First-principles data

Crystal, Symmetry, System, Method, Remark, Result
Mn2Sb3, R-3c, -, r²SCAN, -, mean atomic volume 23.4 Å3/atom
LiHgPdF6, P4_2nm, -, r²SCAN, -, saturation magnetization 0.098 T
Ti3VN4, Pm-3m, isolated Cu impurity, r²SCAN, it replaces V; with a chemical potential of -1.68 eV for the replaced atom, E_sol relative to the pure solute element 1.62 eV
Zr2V3W, R-3m, -, r²SCAN, -, net magnetization 0.06 μ_B/atom
ordered NaBr0.5I0.5, Imma, -, HSE, -, mean atomic volume 30.4 Å3/atom
SrCuCrAs2, F222, -, r²SCAN, -, net magnetization 0.60 μ_B/atom
Sr3Rh7Ga2, R-3m, -, r²SCAN, -, Drude plasma frequency 2.61 eV; square root of the mean-square Fermi velocity 3.80 ×10⁵ m/s; resistivity–mean free path product (ρλ) 29.1 ×10⁻¹⁶ Ω m²; minimum plasma frequency 2.05 eV; largest principal plasma frequency 2.85 eV; ρ × λ (best axis) 25.1 ×10⁻¹⁶ Ω m²
CaVGe3, P63/mmc, "(11-20) surface, 6.1 Å film", r²SCAN, "doubtful: the cells may be in different spin or electronic states, so their differences needn't come from the stated change", mean density of states in a window of roughly ±0.2 eV centred on EF 0.752 states/eV per atom
C6H18CoHgN4Sb2Se5, P-1, -, r2SCAN+rVV10, -, NN Sb–Se separation 2.56 Å; NN Hg–Se separation 2.60 Å
Mg4Sb2O9, P-3c1, "O self-interstitial, at the chemical potential limit most favorable to the defect", r2SCAN with HSE06 band edges, -, "E_f(q = +2, EF = E_VBM) 1.71 eV; E_f(q = +1, EF = E_VBM) 2.35 eV; E_f(q = 0, EF = E_VBM) 3.38 eV; E_f(q = -1, EF = E_VBM) 7.38 eV; E_f(q = -2, EF = E_VBM) 10.76 eV"
C22H18N4O4, P-1, -, r2SCAN+rVV10, -, Pugh's ductility index (B/G) 2.38; longitudinal sound velocity vL 4.18 km s⁻¹; transverse sound velocity 2.17 km s⁻¹; average elastic wave velocity vm 2.43 km s⁻¹; T_Debye 349 K; minimal lattice thermal conductivity (k_min) 1.1 W m-1 K-1
Cd2AsCl2, P2_1/c, "vacant Cd site, Wyck. 4e, frac. coords 0.44 0.59 0.24, defect's lowest-energy growth limit", r2SCAN+rVV10 with HSE06 band edges, further charges may be stable, defect formation energy at mid-gap 0.82 eV